Computed values

Q: What does r2SCAN give for orthorhombic NiAuSn2 [Pmmn, orthorhombic]?
A: The ε2^inter(3 eV) is 12 and the ε2^inter(5 eV) is 6.0.

Task: estimate the r2SCAN result for crystalline Hf on an amorphous HfO2 substrate, with 7 O/nm² at the interface (remark: a learned potential made the glass).
Answer: work function Φ of the detached electrode 4.019 eV and unrelaxed work of separation 2.855 J/m²

Q: What does HSE06 give for monoclinic yttrium calcium oxoborate (Ca4YO(BO3)3) [Cm, monoclinic]?
A: The theoretical Eg is 6.25 eV.

Task: estimate the r2SCAN result for the (51-2) surface of CuZnGaSe3 [Cm].
Answer: specific surface energy 0.44 J/m²

Q: What does r2SCAN give for KZn4(BO3)3 [P2/c] (at 300 K)?
A: The frequency at 50% cumulative lattice thermal conductivity is 45 1/cm and the frequency at 90% cumulative lattice thermal conductivity is 166 1/cm.

Q: What does r2SCAN+rVV10 with HSE06 band edges give for Nd on Zr's site in 1T-ZrS2 [P-3m1] (in the growth that favours it most)?
A: The defect formation enthalpy with the Fermi energy at midgap is 1.63 eV.

Task: estimate the r2SCAN + spin-orbit coupling result for electron transport in orthorhombic rubidium peroxide (Rb2O2) [Immm, orthorhombic].
Answer: thermopower S with 1e+18 carriers/cm³ at 600 K -599 μV/K, thermopower S with 1e+19 carriers/cm³ at 600 K -401 μV/K, thermopower S with 1e+20 carriers/cm³ at 600 K -211 μV/K and thermopower S with 1e+21 carriers/cm³ at 600 K -63 μV/K

Q: What does PET-OMat-S (machine-learned potential) give for C49 zirconium disilicide (biaxially strained by -1% in the (001) plane)?
A: The min. optical phonon freq. at Γ (imag. as negative) is 157.3 1/cm.